Calculated properties

- CuAl3P2Se2 in P-4m2: HSE06 theoretical least direct gap 1.89 eV
- Hf2Ru6C in Fm-3m: r2SCAN volume 14.0 Å³ per atom
- AgCl in R3m: HLE17 mean electron mass 0.43 electron masses [measured: AgCl (Fm-3m): electron mass 0.431 m_e (polaron mass, cyclotron resonance)]
- C3H5As3O8 in Cmc21: G0W0+BSE binding energy of the lowest direct exciton 0.939 eV, energy of the lowest bright exciton 3.650 eV, refractive index at 589 nm with excitons 1.804